Crystal, Symmetry, Method, Volume of the unit cell (14 atoms) [Å³]
niobium oxide (Nb2O5), I4/mmm, MACE-MPA-0 (machine-learned potential), 272.3